Y2Fe2Al2C in C2/m | DFT (r2SCAN) | Neel temperature: 473 K | mean field temperature: 964 K | Curie Weiss temperature: 153 K | magnon bandwidth: 280 meV | fastest magnon speed: 46 km/s
BaCrF6 in R-3m, at 4 GPa | CHGNet 0.3.0 (machine-learned potential) (remark: without LO-TO splitting) | highest zone-center phonon frequency: 574 cm⁻¹
NH4GaF4 in I4/mcm, hole-type charge carriers | r²SCAN + spin-orbit coupling (remark: The holes are so heavy that they may hop rather than move in bands, which the calculation assumes) | Seebeck coefficient at 900 K (doping 1e+18 per cm³): 909 μV/K | Seebeck coefficient at 900 K (doping 1e+19 per cm³): 710 μV/K | Seebeck coefficient at 900 K (doping 1e+20 per cm³): 512 μV/K | Seebeck coefficient at 900 K (doping 1e+21 per cm³): 314 μV/K
amorphous Al18.18O63.64Zr18.18, Cu(i), mean over sites | hybrid DFT (HSE06) (remark: this method missed its lab check; a learned potential made the glass; only 3 of 6 sites gave a value) | vertical level above valence band (charge 0 to +1): 2.53 eV | vertical level below conduction band (charge 0 to +1): 2.79 eV | vertical level above valence band (charge 0 to -1): 4.84 eV | vertical level below conduction band (charge 0 to -1): 0.48 eV
CsBaHgBi in F-43m | WC | volume: 39.3 Å³ per atom
Pd2TeSe2 in P21/m | DFT (r2SCAN) | interband ε2 (0.5 eV): 57 | interband ε2 (0.75 eV): 44 | interband ε2 (1 eV): 39 | interband ε2 (1.25 eV): 31 | interband ε2 (1.5 eV): 24 | interband ε2 (2 eV): 16
Ba2TiPbO6 in Fm-3m | hybrid DFT (HSE06) | theoretical smallest direct gap: 2.997 eV
ScPdPt2 in P4/mmm | DFT (r2SCAN) | field gradient Vzz (Sc): -0.78 ×10²¹ V/m² | field gradient's asymmetry (Sc): 0.00 | quadrupole coupling size (Sc): 4.17 MHz | highest NQR line (Sc): 0.894 MHz | field gradient Vzz (Pd): -5.21 ×10²¹ V/m² | field gradient's asymmetry (Pd): 0.00